Computed values

formula; space group; method; largest squared electromechanical coupling factor for thickness-shear vibration [%]; maximum effective transverse piezoelectric coefficient e31,f [C/m²]; maximum energy harvesting figure of merit [GPa]
c-zirconium(IV) nitride; -; r²SCAN; 1.8; 1.02; 2.6
Zr3Pd4Bi4; I-42m; r²SCAN; 0.0; 0.02; 0
CsHoSiS4; P212121; r2SCAN+rVV10 and r2SCAN; 0.0; 0.04; 0.02
CeHf3O8; P1, No. 1; r²SCAN; 4.6; 2.10; 17.9